With vdW-DF-C09, we obtain for tetragonal Sr2IrPt3In4 [P-4m2, no. 115] (on the lattice of Sr2IrPt3Al4) (remark: doubtful) a density of states N(E) averaged over approximately E_F ± 0.2 eV of 0.387 states/eV per atom.

With r2SCAN+rVV10 shifted to the HSE06 gap, we obtain for RuBrCl3 [C2/m] a n(0) of 2.46, an electronic part of the relative permittivity (ε_el) of 6.06, a refractive index at a wavelength of 589 nm of 2.91, a Δn (long-wavelength limit) of 0.395, a double refraction for 589 nm light of 0.754 and a direct optical absorption onset E_onset at 1 μm⁻¹ of 2.07 eV.

With r²SCAN, we obtain for orthorhombic ScRuCuAl [Pmmm, no. 47] an unscreened intraband plasma energy of 5.59 eV, an unscreened plasma energy (minimum over polarisation directions) of 4.69 eV, a ħω of the lowest plasmon of 16.60 eV, a solar-weighted absorptance of an optically thick sample of 44 %, a luminous transmittance of a 10 nm thick film of 29 % and an energy width ΔE of the hyperbolic window of 0.00 eV.

Calculations on F on Te's site in CaYCuTeSe2 [Cmcm] (in the growth that favours it most) with r2SCAN+rVV10 with HSE06 band edges (remark: further charges may be stable) yield a formation energy with the Fermi level at midgap of 2.51 eV.

With r²SCAN, we obtain for AgTeO2(NO3) [Pbcn] a single-crystal elastic constant C11 of 69.5 GPa, a single-crystal elastic constant C12 of 38.6 GPa, a single-crystal elastic constant C13 of 42.3 GPa, a single-crystal elastic constant C22 of 54.5 GPa, a single-crystal elastic constant C23 of 35.8 GPa and a single-crystal elastic constant C33 of 133 GPa.

With r²SCAN, we obtain for the 99Ru nuclear gamma resonance (NGR) spectrum of cubic LiGd2Ru [Fm-3m, no. 225] a Ru isomer shift relative to Ru metal of 0.15 mm/s and an e²qQ for Ru of 0.00 mm/s.

Calculations on BaMoAsO6 [P312] with r²SCAN yield a largest single-site spin moment (m_max) of 0.801 Bohr magnetons.

With r²SCAN, we obtain for tetragonal AgZnVO4 [I-4, no. 82] a formation energy relative to the convex hull of 19 meV atom⁻¹, a cohesive energy of 4.70 eV atom⁻¹ and a crystallographic density D_x of 4.48 g/cc.